Simulation summary

Within r2SCAN, monoclinic Bi2AlS4I (space group C2/m) (remark: doubtful) is found to have an electron effective mass m* of 0.25 m0.

trigonal RbGaThBr6 (space group P-31c) was studied in r2SCAN+rVV10, where its minimum Th–Br interatomic distance equals 2.84 Å, its minimum Ga–Br interatomic distance equals 3.07 Å and its minimum Rb–Br interatomic distance equals 3.38 Å.

orthorhombic LaYGa3 (space group Cmcm) was studied in r2SCAN, where its N(E_F) equals 0.39 per eV per atom.

Hf2Nb2NiPd (space group P4mm) was studied in rMS-RPBEl, where its average DOS within approximately ±0.4 eV of the Fermi level equals 0.796 states/eV per atom.